Computed values

| Compound | Space group | Case | Theory | net cell magnetic moment change ΔM for one added He atom [Bohr magnetons] |
|---|---|---|---|---|
| monoclinic Sc2FeC2 | #12 | He interstitial (He_i) | r2SCAN meta-GGA | 0.34 |
| cubic Zr4Ru7As6 | #229 | He interstitial (He_i) | revTPSS | 0.00 |